Al₄Cu in No. 68 by MACE-MPA-0 (machine-learned potential) => unit-cell volume 340.2 Å³, number of atoms in the cell 20
Fe in Fm-3m by EAM (force field) => volume of the unit cell 46.88 Å³, number of atoms in the cell 4, volume per atom 11.72 Å³
ZnO2 in Pa-3 by DFT (r2SCAN) => unit cell volume (Z = 4) 115.7 Å³
Ba(IO3)2 in P21 by r2SCAN+rVV10 => unit-cell volume 325.3 Å³, number of formula units Z 2
C₁₁Ge in No. 187 by GFN1-xTB (tight binding) => cell volume (12 atoms) 126.9 Å³
CuPt-ordered InGaP2 in R3m by PBE+D3(BJ) => conventional cell volume (hexagonal axes) 276.1 Å³, number of atoms in the cell 12, volume per atom 23.00 Å³
Al₂C₃Zr₅ in No. 166 by PET-OMAD-S (machine-learned potential) => unit cell volume (hexagonal axes) 484.1 Å³, number of atoms in the cell 30
BiIn₄Sb₃ in No. 215 by DFT (PBEsol) => volume of the unit cell (Z = 1) 283.4 Å³
FLuS in No. 166 by DFT (PBEsol) => conventional cell volume (hexagonal axes, Z = 6) 322.7 Å³
uranium tetraboride (UB₄) in No. 127 by r2SCAN0 => unit-cell volume (20 atoms) 205.6 Å³
BaCu₈Si₄ in No. 140 by DFT (r2SCAN) => unit-cell volume 745.2 Å³, number of atoms in the cell 52
GdPdBi in F-43m by DFT (PBE) => cell volume V 311.5 Å³, number of formula units Z 4, volume per atom 25.96 Å³
Ac₂CoFe₃Si₄ in No. 115 by DFT (r2SCAN) => conventional cell volume (10 atoms) 181.3 Å³
double antiperovskite I₂Na₆OS by PBEsol+D3(BJ) => unit cell volume (40 atoms) 909.9 Å³
HfMoN₂ in No. 164 by DFT (PBE) => unit cell volume 44.11 Å³, number of atoms in the cell 4
ThPd2H2 in P6/mmm by DFT (r2SCAN) => cell volume (5 atoms) 67.90 Å³